Calculated properties

ZrMoN2 (P3m1) by GGA-PBEsol -> unit cell volume 130.6 Å³, number of atoms in the cell 12
PtLi8 (I4/mmm) by r2SCAN meta-GGA (remark: doubtful) -> unit-cell volume 304.7 Å³, number of atoms in the cell 18
InGa2AlP4 (Pm) by GGA-PBEsol -> volume of the conventional unit cell 171.2 Å³, number of formula units Z 1
MgSi2 (P-3m1) by GGA-PBE -> volume of the unit cell (3 atoms) 58.27 Å³
Li4NbO4 (I4/m) by CHGNet 0.3.0 (machine-learned potential) -> unit cell volume (Z = 2) 199.1 Å³
Zr2MoAu (P4/mmm) by HSEsol -> conventional cell volume 74.60 Å³, number of atoms in the cell 4
silicon(IV) oxide (Ima2) by GGA-PBE -> cell volume V (Z = 8) 443.3 Å³
GaAl3P2As2 (Amm2) by PET-OMat-S (machine-learned potential) -> cell volume 354.8 Å³, number of formula units Z 2, volume per atom 22.18 Å³
Tl3TeI (C2/m) by DFT-LDA -> cell volume V (20 atoms) 700.0 Å³
Ta3W2Al5 (P4/mmm) by DFT-LDA -> unit-cell volume (10 atoms) 155.7 Å³, volume per atom 15.57 Å³
Sn2C (I-4m2) by r2SCAN meta-GGA -> volume of the unit cell (Z = 4) 262.9 Å³
Tl2MnSnCl6 (R-3) by GGA-PBEsol (remark: not the ground state) -> conventional cell volume (hexagonal axes, 30 atoms) 824.2 Å³
TiNi2AuZn2 (P4mm) by GGA-PBE -> cell volume (Z = 1) 83.29 Å³, volume per atom 13.88 Å³
RbCa2ScO4 (Cmmm) by r2SCAN+rVV10 -> volume of the unit cell (Z = 2) 225.1 Å³
ZrHfO4 (P21/m) by SevenNet-l3i5 (machine-learned potential) -> volume of the unit cell (12 atoms) 144.9 Å³, volume per atom 12.08 Å³
ruthenocene (C10H10Ru) by r2SCAN+D3(BJ) -> conventional cell volume (84 atoms) 766.1 Å³
CdBrCl (P3m1) by r2SCAN+rVV10 -> cell volume V (3 atoms) 79.98 Å³
Mg2Hg2Te3Se (Fmm2) by MS0 -> volume of the conventional unit cell 1037 Å³, number of formula units Z 4
Ni3PdAl4 (R3) by MACE-MPA-0 (machine-learned potential) -> unit cell volume (hexagonal axes) 310.7 Å³, number of formula units Z 3, volume per atom 12.95 Å³
Ca2TiNbSe6 (P-3m1) by GGA-PBEsol -> cell volume (10 atoms) 233.4 Å³
Sn2GeSi (C2/m) by GFN1-xTB (tight binding) -> cell volume V 435.2 Å³, number of formula units Z 4, volume per atom 27.20 Å³
Sc6Se5 (C2/m) by r2SCAN+rVV10 -> unit cell volume 462.7 Å³, number of formula units Z 2
Sc2RuPt (P4/mmm) by AM05 -> unit cell volume 65.86 Å³, number of formula units Z 1
barium carbodiimide (Pnnm) by r2SCAN meta-GGA -> unit cell volume 155.0 Å³, number of atoms in the cell 8, volume per atom 19.38 Å³